{"compound": "RbNa₂BO₃", "space_group": "Pmmn", "system": "Pr incorporated on the Na sublattice", "method": "DD-RSH-CAM", "remark": "further charges may be stable; 4f levels left out", "E(2+/+) - E_VBM [eV]": 5.57, "E_CBM - E(2+/+) [eV]": 2.04, "E(+/0) - E_VBM [eV]": 6.90}
{"compound": "La₃CoGa₃Sn₂", "space_group": "P6̄2m", "method": "r²SCAN", "abs(CQ) for Co [MHz]": 55.8, "highest-frequency Co NQR line [MHz]": 12.0, "EFG Vzz (Ga) [×10²¹ V/m²]": -7.66, "Ga-site field-gradient asymmetry parameter": 0.42, "abs(CQ) for Ga [MHz]": 31.7, "highest-frequency Ga NQR line [MHz]": 16.3}